First-principles data

crystal  symmetry  expt.  functional  smallest direct gap from eigenvalue self-consistent GW0 [eV]
ZnAl2GeN4  Pmn21  -  evGW0 from r²SCAN  5.09
orthorhombic Ca2Si  -  band gap 0.9 eV (298 K)  evGW0 from r²SCAN  0.99